Computed values

crystal & space group & system & functional & remark & result \\
\hline
monoclinic Mo2CoS4 & C2/c, monoclinic & - & r²SCAN shifted to the HSE06 gap & - & refractive index in the long-wavelength limit 4.20; high-frequency relative permittivity 17.7; index of refraction at 589 nm 4.13; long-wavelength Δn 0.935; birefringence at 589 nm 2.120; direct absorption onset at α = 1 μm⁻¹ 1.02 eV \\
monoclinic K2B12F12·2H2O & P2_1/c, monoclinic & - & DFT-r2SCAN & - & ΔH_f -1.83 eV/atom \\
orthorhombic ZnCo2Y6(101) surface & Immm, orthorhombic & outermost layer half a plane of Zn, subsurface YCo & DFT-r2SCAN & - & local moment on the cobalt atoms nearest the surface 1.29 μB \\
tetragonal Sn3AlZn4Sr2 & P-4m2, tetragonal & - & DFT-r2SCAN & - & ΔH_f -0.39 eV/atom \\
tetragonal Ni2TiSi2 & I4/mmm, tetragonal & - & DFT (LDA) & - & minimum optical phonon frequency ω_min at the Γ point (imaginary modes negative) 182.8 1/cm \\
orthorhombic CuNiZrHf & Amm2, orthorhombic & - & DFT-r2SCAN & - & Hf 5d partial density of states at the Fermi level per eV per Hf atom 0.79; Zr 4d partial density of states at the Fermi level per eV per Zr atom 1.11; Ni 3d partial density of states at the Fermi level per eV per Ni atom 0.37; Cu 3d partial density of states at the Fermi level per eV per Cu atom 0.13 \\
orthorhombic Pt3Ge & Imma, orthorhombic & - & DFT-r2SCAN & - & imaginary part of the interband dielectric function at 0.5 eV 43; imaginary part of the interband dielectric function at 0.75 eV 35; imaginary part of the interband dielectric function at 1 eV 31; imaginary part of the interband dielectric function at 1.25 eV 31; imaginary part of the interband dielectric function at 1.5 eV 32; imaginary part of the interband dielectric function at 2 eV 36 \\
tetragonal Ga2Pd2Y & I4/mmm, tetragonal & - & DFT-r2SCAN & - & CIE 1976 lightness 82; CIE a* -2; colour coordinate b* 24; metric chroma C*_ab 24 \\
monoclinic TiBiO3Cl & C2/m, monoclinic & - & r²SCAN+rVV10 & - & mean Bader atomic volume of bismuth 18.9 Å3; mean Bader atomic volume of titanium 6.9 Å3; mean Bader atomic volume of oxygen 13.4 Å3; mean Bader atomic volume of chlorine 28.8 Å3 \\
triclinic Mn2TiV3P6O24 & P1, triclinic & - & r²SCAN+U & - & P 3p PDOS per atom integrated over occupied states 1.0; occupied P 3p band center relative to the valence band maximum -6.94 eV; O 2p PDOS per atom integrated over occupied states 5.0; occupied O 2p band center relative to the valence band maximum -4.72 eV \\
tetragonal Rh2LiSi2 & P4/mbm, tetragonal & - & DFT-r2SCAN & - & position of the reflectivity dip 630 nm; dip reflectivity R_dip 42 % \\
triplite-type LiFeSO4F & - & - & r²SCAN+U & - & ΔH_f -2.02 eV/atom \\
monoclinic ZnCu2GeTe2S2 & C2, monoclinic & - & DFT-r2SCAN & - & B_0 66 GPa \\
hexagonal BaS & P6_3/mmc, hexagonal & - & r²SCAN+rVV10 & - & electron effective mass for density of states calculations 1.4 mₑ; N_c at 300 K 4e+19 cm⁻³; energy difference between the first and second conduction bands 1.94 eV; hole mass 0.59 mₑ; m_h* (DOS) 0.81 mₑ; N_v at 300 K 1.8e+19 cm⁻³ \\
hexagonal GaSr3N3 & P6_3/m, hexagonal & Ga-on-Sr antisite defect, at the chemical potential limit most favorable to the defect & r²SCAN with HSE06 band edges & further charges may be stable & formation energy at the VBM for charge state +1 0.93 eV \\
MgBeSi2As4 & I-4 & - & DFT (LDA) & - & cell volume per atom 20.7 Å^3/atom \\